DFT-r2SCAN predicts that Mn6Ge2N [P-4m2] has a Vzz(Ge) of 2.15 ×10²¹ V/m², a ηQ(Ge) of 0.81, a magnitude of the Ge quadrupole coupling constant of 10.2 MHz, a highest NQR transition frequency for Ge of 1.61 MHz, a Vzz(N) of -0.41 ×10²¹ V/m² and a ηQ(N) of 0.00.
DFT-r2SCAN predicts that Ca₃Pt₂Zn₂As₄ [#164] has a Vzz(Zn) of 0.13 ×10²¹ V/m², a ηQ(Zn) of 0.00, a magnitude of the Zn quadrupole coupling constant of 0.375 MHz and a highest NQR transition frequency for Zn of 0.112 MHz.
DFT-r2SCAN predicts that YPd₃Ga₂ [#191] has a Vzz(Y) of 0.39 ×10²¹ V/m², a ηQ(Y) of 0.00, a Vzz(Pd) of -4.24 ×10²¹ V/m², a ηQ(Pd) of 0.90, a magnitude of the Pd quadrupole coupling constant of 67.7 MHz and a highest NQR transition frequency for Pd of 18.2 MHz.
DFT-r2SCAN gives Cu₂IrIn [#123] a Vzz(Cu) of 5.22 ×10²¹ V/m², a ηQ(Cu) of 0.59, a magnitude of the Cu quadrupole coupling constant of 27.8 MHz, a highest NQR transition frequency for Cu of 14.7 MHz, a Vzz(In) of 12.6 ×10²¹ V/m² and a ηQ(In) of 0.00.
r2SCAN+rVV10 predicts that Cs4InBr6 [P4/mnc] has a Vzz(Cs) of -6.67 ×10²¹ V/m², a ηQ(Cs) of 0.43, a magnitude of the Cs quadrupole coupling constant of 0.553 MHz, a highest NQR transition frequency for Cs of 0.116 MHz, a Vzz(In) of -8.20 ×10²¹ V/m² and a ηQ(In) of 0.00.
DFT-r2SCAN predicts that ordered Zr₂BiAs₀.₅P₀.₅ [#164] has a Vzz(Bi) of -14.0 ×10²¹ V/m², a ηQ(Bi) of 0.00, a magnitude of the Bi quadrupole coupling constant of 143 MHz, a highest NQR transition frequency for Bi of 23.8 MHz, a Vzz(As) of 1.15 ×10²¹ V/m² and a ηQ(As) of 0.00.
r2SCAN+rVV10 predicts that SrPb₂As₂ [#166] has a Vzz(As) of -5.36 ×10²¹ V/m², a ηQ(As) of 0.00, a magnitude of the As quadrupole coupling constant of 40.3 MHz and a highest NQR transition frequency for As of 20.1 MHz.
DFT-r2SCAN predicts that Au₂GaSn₈ [#12] has a Vzz(Ga) of 7.61 ×10²¹ V/m², a ηQ(Ga) of 0.50, a magnitude of the Ga quadrupole coupling constant of 31.5 MHz and a highest NQR transition frequency for Ga of 16.4 MHz.
DFT-r2SCAN gives Ca₂CoIr₃Ga₄ [#115] a Vzz(Ca) of 0.96 ×10²¹ V/m², a ηQ(Ca) of 0.78, a magnitude of the Ca quadrupole coupling constant of 0.949 MHz, a highest NQR transition frequency for Ca of 0.190 MHz and a Vzz(Co) of 10.2 ×10²¹ V/m².
DFT-r2SCAN predicts that SrPd₄Pt₂ [#139] has a Vzz(Sr) of 1.52 ×10²¹ V/m², a ηQ(Sr) of 0.00, a magnitude of the Sr quadrupole coupling constant of 11.2 MHz, a highest NQR transition frequency for Sr of 1.87 MHz, a Vzz(Pd) of 4.16 ×10²¹ V/m² and a ηQ(Pd) of 0.98.
DFT-r2SCAN gives Zr₂PtP [#11] a Vzz(P) of -2.36 ×10²¹ V/m² and a ηQ(P) of 0.77.
r2SCAN+U predicts that InUCl4 [C2/c] has a Vzz(In) of -4.49 ×10²¹ V/m², a ηQ(In) of 0.19, a magnitude of the In quadrupole coupling constant of 83.7 MHz and a highest NQR transition frequency for In of 13.9 MHz.
DFT-r2SCAN gives LaAsO₄ (lanthanum orthoarsenate) [#141] a Vzz(La) of -4.87 ×10²¹ V/m², a ηQ(La) of 0.00, a magnitude of the La quadrupole coupling constant of 24.2 MHz, a highest NQR transition frequency for La of 5.19 MHz, a Vzz(As) of -3.36 ×10²¹ V/m² and a ηQ(As) of 0.00.
DFT-r2SCAN gives Y₃Mg₃Pd₂Cu [#189] a Vzz(Pd) of 8.36 ×10²¹ V/m², a ηQ(Pd) of 0.00, a magnitude of the Pd quadrupole coupling constant of 133 MHz, a highest NQR transition frequency for Pd of 40.0 MHz, a Vzz(Cu) of 0.43 ×10²¹ V/m² and a ηQ(Cu) of 0.00.
DFT-r2SCAN predicts that Ta2Cr3Mn [R-3m] has a Vzz(Ta) of -0.82 ×10²¹ V/m², a ηQ(Ta) of 0.81, a magnitude of the Ta quadrupole coupling constant of 63.0 MHz, a highest NQR transition frequency for Ta of 12.5 MHz, a Vzz(Cr) of 1.35 ×10²¹ V/m² and a ηQ(Cr) of 0.78.
DFT-r2SCAN gives Sc₂VInC [#123] a Vzz(C) of -1.59 ×10²¹ V/m² and a ηQ(C) of 0.00.